DFT results

CuPtCo2O4 [P2/m], 1 + 1 superlattice
functional: GGA-PBEsol
ΔHf: -0.9 eV per atom

titanium vanadium aluminum carbide Ti₂VAlC₂ [P6₃mc, #186]
functional: HSE
ΔHf: -0.9 eV per atom